With r²SCAN, we obtain for VWMoRu (F-43m) a n(Ru 4d) per atom summed over filled states of 7.2 and a Ru 4d-band center vs. E_F (occupied states) of -3.69 eV.